Within DFT-r2SCAN, Al_i in TaGe (P2_13) is found to have an Al binding energy (one added atom) of -2.60 eV, an insertion voltage for a single Al atom of -0.87 V, a partial atomic volume of a single added Al atom of 16.0 Å³ and a ΔM_tot of the cell on adding one Al atom of 0.00 Bohr magnetons.